Simulation summary

RbGeIBr₂ (#11) by r2SCAN+rVV10 -> volume of the unit cell 357.6 Å³, number of atoms in the cell 10
GaAl4As4P (R3m) by MACE-MPA-0 (machine-learned potential) -> cell volume (hexagonal axes) 686.6 Å³, number of atoms in the cell 30, volume per atom 22.89 Å³
V₂BaK₄S₈ (#72) by r2SCAN+rVV10 -> cell volume V (Z = 4) 1607 Å³, volume per atom 26.79 Å³
FeV₂Ge (#131) by r2SCAN -> volume of the conventional unit cell 102.7 Å³, number of atoms in the cell 8, volume per atom 12.84 Å³
6R-CaGe2 (R-3m) by PBE -> unit-cell volume (hexagonal axes, 18 atoms) 432.5 Å³
Mn₂Sc Laves phase by PBEsol -> conventional cell volume 160.2 Å³, number of atoms in the cell 12
HgAg₄₈S₂₃ (#38) by r2SCANh -> unit-cell volume (144 atoms) 2994 Å³
rutile SnO₂ (#136) by rigid-ion Morse (force field) -> unit cell volume 71.80 Å³, number of formula units Z 2, volume per atom 11.97 Å³
rock-salt GeSe (#225) by PET-MAD-S 1.6 (machine-learned potential) -> unit cell volume (Z = 4) 179.2 Å³
ZnTe (P63mc) by PBEsol -> unit cell volume 223.8 Å³, number of formula units Z 4
EuMn3InAl7Te16 (P1) by HSE06 -> unit cell volume 940.0 Å³, number of atoms in the cell 28, volume per atom 33.57 Å³
Mg₄Se₃S₅ (#1) by r2SCAN -> unit-cell volume 264.9 Å³, number of formula units Z 1, volume per atom 22.08 Å³
AlBSb₂ (#160) by PBEsol -> unit cell volume (hexagonal axes) 281.4 Å³, number of atoms in the cell 12
GaNaK₂Sb₂ (#72) by r2SCAN+rVV10 -> conventional cell volume 766.1 Å³, number of formula units Z 4
Bi₂SnCdK₂ (#156) by PBEsol+D3(BJ) -> unit-cell volume 220.3 Å³, number of atoms in the cell 6
Rh13Cu2 (I4/mmm) by r2SCAN -> cell volume V 403.5 Å³, number of atoms in the cell 30